DFT results

Pb7O4(BO3)Br3 in C2/c, at the r²SCAN equilibrium geometry
functional: HSE06 with spin-orbit coupling
computed band gap: 2.64 eV

CH3N3O2S in P-1, +3% uniaxial deformation along [001]
functional: r²SCAN+D3(BJ)
computed band gap: 4.51 eV

Tl4ThTe4 in C2/m
functional: r²SCAN+rVV10
computed band gap: 1.39 eV

Li4Lu2O5 in Cmmm
functional: DFT-HSE06
computed band gap: 4.42 eV

CsCrTe2 in R3m, +1% (0001) biaxial strain
functional: DFT-PBEsol
computed band gap: 0.59 eV

Au8Sn2Ge in C2/m
functional: DFT-HSE06
computed band gap: 0.00 eV

GeHfO4 in Cmmm
functional: DFT-PBEsol
computed band gap: 1.50 eV

TbCu(SO4)(OH)3 in Pnma
functional: DFT-HSE06
remark: 4f levels left out
computed band gap: 4.15 eV

Ba3SrMg4 in Im-3m
functional: vdW-DF3-opt2
computed band gap: 0.00 eV

FeAsSe in Pmn21
functional: DFT-HSE06
computed band gap: 0.00 eV
observed: FeAsSe (arsenopyrite type, P21/c): band gap = 0.6 eV (ceramic, thermal gap, from resistivity at 600-900 K, resistivity vs temperature)

CdGeTe in P3m1
functional: DFT-HSE06
computed band gap: 0.00 eV

Pb7S2Se2Te3 in P-1
functional: DFT-HSE06
computed band gap: 0.84 eV

KAuO2 in Cmcm, +0.75% (001) biaxial strain
functional: DSH
computed band gap: 5.26 eV

Lu2Be2GeO7 in P-421m
functional: DFT-HSE06
computed band gap: 6.19 eV

Sr2Fe3O5 in Cmmm
functional: DFT-HSE06
remark: doubtful
computed band gap: 1.10 eV

Hf2Ga3 in P4/m
functional: DFT-r2SCAN
computed band gap: 0.00 eV

ZnSe in Fm-3m
functional: DFT-r2SCAN
computed band gap: 0.00 eV
observed: ZnSe (F-43m): band gap = 2.69 eV (bulk, UV-Vis absorption)

Sc3CO2 in C2/m
functional: DFT-r2SCAN
computed band gap: 0.00 eV

La2NiGe3 in Pmm2
functional: DFT-r2SCAN
computed band gap: 0.00 eV
observed: La2NiGe3 (AlB2-derived hexagonal, P6/mmm): band gap = 0 eV (a metal, no gap)

YI3, atomically thin sheet
functional: DFT-PBEsol
computed band gap: 1.95 eV

Rb2TbTmTe4 in P2/m
functional: DFT-HSE06
remark: 4f levels left out
computed band gap: 1.94 eV

In3BN3Sb in P3m1
functional: HSEsol
computed band gap: 0.00 eV

SrAuBi in P63mc
functional: DFT-HSE06
computed band gap: 0.00 eV

Mg8PdZn2 in C2/m
functional: DFT-r2SCAN
computed band gap: 0.00 eV

SnPb5S2Se4 in C2/m
functional: DFT-HSE06
computed band gap: 0.51 eV

CrPt4AuP in P4/mmm
functional: PBEsol+DMFT
computed band gap: 0.00 eV

C17H10N4O5 in C2/c
functional: r²SCAN+rVV10
computed band gap: 2.07 eV

NaTiO(AsO4) in P21/c
functional: DFT-HSE06
computed band gap: 4.82 eV

ZrPtSi in Pnma, +1.2% uniaxial deformation along [100]
functional: DFT (LDA)
computed band gap: 0.00 eV

ZnS0.969O0.031 in F-43m, disordered solid solution
functional: DFT-HSE06
computed band gap: 3.15 eV

Ag2SnF7 in C2/c
functional: r²SCAN+rVV10
computed band gap: 0.39 eV

LiMo2O3(PO4)2 in P21/m
functional: DFT-HSE06
computed band gap: 1.73 eV